{"formula": "Hg2SeS", "sg": "#115", "xc": "r2SCAN+rVV10", "unit-cell volume [Å³]": 109.0, "number of formula units Z": 1, "volume per atom [Å³]": 27.26}